| formula | symmetry | method | remark | result |
|---|---|---|---|---|
| MgZnAl4O8 | F-43m | rSCAN | - | cell volume V 524.8 Å³; number of atoms in the cell 56; volume per atom 9.371 Å³ |
| C17H18O3 | P-1 | r²SCAN+rVV10 | - | cell volume V 657.4 Å³; number of atoms in the cell 76; volume per atom 8.650 Å³ |
| OsRhSb5Se | P1 | r²SCAN+rVV10 | - | cell volume V (Z = 2) 388.5 Å³; volume per atom 24.28 Å³ |
| lithium iodide | P6_3mc | GGA-PBEsol | - | cell volume V (Z = 2) 127.2 Å³ |
| Ba3Sr2(BO3)3Br | C222_1 | r²SCAN+rVV10 | - | cell volume V (Z = 4) 1168 Å³ |
| AgBiF5 | C2/c | r²SCAN | - | cell volume V (28 atoms) 493.9 Å³ |
| indium(III) bromide | C2/m | PET-OMat (a learned potential that was trained on PBE), at its own relaxed structure and not DFT's | - | cell volume V (16 atoms) 603.7 Å³ |
| TaPd2 | Cmcm | r²SCAN | doubtful | cell volume V 189.4 Å³; number of atoms in the cell 12 |
| HfSi2Ge3 | Cm | GGA-PBEsol | - | cell volume V (Z = 4) 479.2 Å³; volume per atom 19.97 Å³ |
| MgGe4O9 | C2 | r²SCAN+rVV10 | - | cell volume V (Z = 2) 318.8 Å³; volume per atom 11.39 Å³ |
| TiTaCN | C2/m | GGA-PBEsol | - | cell volume V (Z = 4) 163.0 Å³ |
| Au3Zn | P4/mmm | vdW-DF-cx | - | cell volume V 65.18 Å³; number of atoms in the cell 4 |
| PdPtS2 | Pmmm | r²SCAN | - | cell volume V 75.11 Å³; number of formula units Z 1 |
| Zn3InGaN4 | Cmc2_1 | r²SCAN | - | cell volume V 1341 Å³; number of atoms in the cell 108 |
| Cd8O2Se5S | P1 | HSE | - | cell volume V 397.8 Å³; number of formula units Z 1 |
| CuNi4S8 | F-43m | r²SCAN | - | cell volume V 849.2 Å³; number of formula units Z 4; volume per atom 16.33 Å³ |